Simulation summary

| crystal | space group | theory | result |
|---|---|---|---|
| Ga3 Ge2 Rh1 Y3 | P-62m, #189 | DFT (r2SCAN) | average QTAIM atomic volume of Y 15.7 Å^3; average QTAIM atomic volume of Rh 22.0 Å^3; average QTAIM atomic volume of Ga 18.0 Å^3; average QTAIM atomic volume of Ge 26.2 Å^3 |
| Lu1 P2 Rb3 S8 | P21, #4 | r2SCAN+rVV10 | average QTAIM atomic volume of Rb 27.5 Å^3; average QTAIM atomic volume of Lu 14.1 Å^3; average QTAIM atomic volume of P 9.8 Å^3; average QTAIM atomic volume of S 30.7 Å^3 |
| Ga5 Pt1 Sc1 | P4/mmm, #123 | DFT (r2SCAN) | average QTAIM atomic volume of Sc 11.3 Å^3; average QTAIM atomic volume of Pt 22.7 Å^3; average QTAIM atomic volume of Ga 17.4 Å^3 |
| Sr4Mg3Ir2 | C2/m | DFT (r2SCAN) | average QTAIM atomic volume of Sr 27.0 Å^3; average QTAIM atomic volume of Mg 21.6 Å^3; average QTAIM atomic volume of Ir 49.2 Å^3 |
| Ag1 In2 Sn1 | P4/mmm, #123 | DFT (r2SCAN) | average QTAIM atomic volume of Ag 20.6 Å^3; average QTAIM atomic volume of In 23.1 Å^3; average QTAIM atomic volume of Sn 27.5 Å^3 |
| Ba1 Cl6 Pu1 Tl1 | Cc, #9 | r2SCAN+U | average QTAIM atomic volume of Tl 30.1 Å^3; average QTAIM atomic volume of Ba 28.2 Å^3; average QTAIM atomic volume of Pu 21.1 Å^3; average QTAIM atomic volume of Cl 31.5 Å^3 |
| Ag2 Mg8 Rh1 | C2/m, #12 | DFT (r2SCAN) | average QTAIM atomic volume of Mg 7.9 Å^3; average QTAIM atomic volume of Rh 58.0 Å^3; average QTAIM atomic volume of Ag 46.0 Å^3 |
| γ-Cu3SbS3 | - | DFT (r2SCAN) | average QTAIM atomic volume of Cu 13.8 Å^3; average QTAIM atomic volume of Sb 24.0 Å^3; average QTAIM atomic volume of S 22.8 Å^3 |
| K3Hg2Cl7 | I4/mmm | r2SCAN+rVV10 | average QTAIM atomic volume of K 23.7 Å^3; average QTAIM atomic volume of Hg 18.7 Å^3; average QTAIM atomic volume of Cl 33.4 Å^3 |
| C5H4CuO4 | P41212, #92 | r2SCAN+rVV10 | average QTAIM atomic volume of Cu 11.3 Å^3; average QTAIM atomic volume of H 5.4 Å^3; average QTAIM atomic volume of C 7.6 Å^3; average QTAIM atomic volume of O 14.7 Å^3 |
| calcium metasilicate | P21/m, #11 | DFT (r2SCAN) | average QTAIM atomic volume of Ca 12.4 Å^3; average QTAIM atomic volume of Si 2.8 Å^3; average QTAIM atomic volume of O 16.8 Å^3 |
| Ti4TaZn5 | P4/mmm | DFT (r2SCAN) | average QTAIM atomic volume of Ti 12.2 Å^3; average QTAIM atomic volume of Ta 16.6 Å^3; average QTAIM atomic volume of Zn 17.8 Å^3 |
| La1 Mg6 Y1 | P-6m2, #187 | DFT (r2SCAN) | average QTAIM atomic volume of La 31.4 Å^3; average QTAIM atomic volume of Y 23.4 Å^3; average QTAIM atomic volume of Mg 25.9 Å^3 |
| CuGaI3Cl | P1 | r2SCAN+rVV10 | average QTAIM atomic volume of Cu 16.2 Å^3; average QTAIM atomic volume of Ga 14.5 Å^3; average QTAIM atomic volume of I 45.0 Å^3; average QTAIM atomic volume of Cl 32.6 Å^3 |
| C2H5Li2NO6S | Pna21, #33 | r2SCAN+rVV10 | average QTAIM atomic volume of Li 3.0 Å^3; average QTAIM atomic volume of C 6.3 Å^3; average QTAIM atomic volume of O 16.5 Å^3; average QTAIM atomic volume of N 12.0 Å^3; average QTAIM atomic volume of H 3.7 Å^3; average QTAIM atomic volume of S 3.4 Å^3 |
| Cu5 Ni6 Ta1 | P2/m, #10 | DFT (r2SCAN) | average QTAIM atomic volume of Ta 12.5 Å^3; average QTAIM atomic volume of Ni 11.5 Å^3; average QTAIM atomic volume of Cu 11.1 Å^3 |
| Ge1 Ni1 Ta1 | Pnma, #62 | DFT (r2SCAN) | average QTAIM atomic volume of Ta 14.4 Å^3; average QTAIM atomic volume of Ni 12.2 Å^3; average QTAIM atomic volume of Ge 15.2 Å^3 |
| Ba3 P2 Pd9 Sb1 | P-3m1, #164 | DFT (r2SCAN) | average QTAIM atomic volume of Ba 25.5 Å^3; average QTAIM atomic volume of Pd 22.4 Å^3; average QTAIM atomic volume of Sb 24.1 Å^3; average QTAIM atomic volume of P 14.5 Å^3 |
| Y3Cu2Au | P-3m1 | DFT (r2SCAN) | average QTAIM atomic volume of Y 16.3 Å^3; average QTAIM atomic volume of Cu 24.5 Å^3; average QTAIM atomic volume of Au 31.8 Å^3 |
| Mn1 O6 W1 Zn1 | P42nm, #102 | r2SCAN+U | average QTAIM atomic volume of Zn 8.4 Å^3; average QTAIM atomic volume of Mn 6.6 Å^3; average QTAIM atomic volume of W 8.5 Å^3; average QTAIM atomic volume of O 11.6 Å^3 |
| NiRu4Ir | Amm2 | DFT (r2SCAN) | average QTAIM atomic volume of Ni 10.6 Å^3; average QTAIM atomic volume of Ru 13.4 Å^3; average QTAIM atomic volume of Ir 14.9 Å^3 |
| Au5 Ba4 Sr1 | P4/mmm, #123 | DFT (r2SCAN) | average QTAIM atomic volume of Ba 27.2 Å^3; average QTAIM atomic volume of Sr 19.7 Å^3; average QTAIM atomic volume of Au 36.0 Å^3 |
| C2 Fe2 La2 N1 | C2/m, #12 | DFT (r2SCAN) | average QTAIM atomic volume of La 19.6 Å^3; average QTAIM atomic volume of Fe 10.2 Å^3; average QTAIM atomic volume of C 14.3 Å^3; average QTAIM atomic volume of N 11.6 Å^3 |
| Co5 Fe1 In4 | P4/mmm, #123 | DFT (r2SCAN) | average QTAIM atomic volume of Fe 11.8 Å^3; average QTAIM atomic volume of Co 13.4 Å^3; average QTAIM atomic volume of In 16.1 Å^3 |